{"formula": "InGaS2", "sg": "R3m", "xc": "PBE+D3(BJ)", "conventional cell volume (hexagonal axes, 12 atoms) [Å³]": 285.9, "volume per atom [Å³]": 23.82}
{"formula": "RbYTe2", "sg": "P63/mmc", "xc": "r2SCAN meta-GGA", "cell volume V (Z = 2) [Å³]": 300.8}
{"formula": "Rh", "xc": "CHGNet 0.3.0 (machine-learned potential)", "cell volume (4 atoms) [Å³]": 56.93}
{"formula": "Mg2IrCu", "sg": "P4/mmm", "xc": "r2SCAN meta-GGA", "volume of the conventional unit cell (4 atoms) [Å³]": 59.60, "volume per atom [Å³]": 14.90}
{"formula": "Pd2Cu2Sn intermetallic", "sg": "I4mm, #107", "xc": "r2SCAN meta-GGA", "cell volume (10 atoms) [Å³]": 149.1, "volume per atom [Å³]": 14.91}
{"formula": "PtHg intermetallic", "sg": "P6/mmm, #191", "xc": "r2SCAN meta-GGA", "cell volume V [Å³]": 124.5, "number of atoms in the cell": 6}
{"formula": "indium aluminum gallium oxide (In2AlGaO6)", "sg": "R3, #146", "xc": "GGA-PBEsol", "unit cell volume (hexagonal axes) [Å³]": 340.5, "number of formula units Z": 3, "volume per atom [Å³]": 11.35}
{"formula": "AgS2O7", "sg": "P-1, #2", "xc": "r2SCAN meta-GGA", "conventional cell volume [Å³]": 304.8, "number of atoms in the cell": 20, "volume per atom [Å³]": 15.24}